Computed values

Compound & Space group & Functional & Unit cell volume [Å³] & Number of atoms in the cell \\
\hline
Li2InAlSe3S & P1 & vdW-DF2 & 205.8 & 8 \\